Task: estimate the DFT (r2SCAN) result for AuHfZn11 in C2/m, #12.
Answer: volume-normalized absorption cross section of a small nanosphere in water (400–700 nm) 10 μm²/μm³ and volume-normalized absorption cross section of a small nanosphere in water (700–1350 nm) 4.4 μm²/μm³

Q: What does MS-B86bl give for CrCu5 in P4/mmm, #123 (in the unit cell of CrNi5)?
A: The near-Fermi-level density of states (DOS, window half-width ≈ 0.2 eV) is 0.513 states/eV per atom.

Q: What does r²SCAN+U give for Br6I2NpTl3 in C2/m, #12?
A: The Tl 6s orbital occupancy per atom is 1.9, the occupied Tl 6s band center relative to the valence band maximum is -4.28 eV, the Tl 6p orbital occupancy per atom is 0.9, the Np 6d orbital occupancy per atom is 2.2, the Np 5f orbital occupancy per atom is 3.8 and the occupied Np 5f band center relative to the valence band maximum is -1.99 eV.

Q: What does hybrid DFT (HSE06) give for AuBa6Br3Pt2 in C2/m, #12?
A: The computed band-gap energy is 0.00 eV.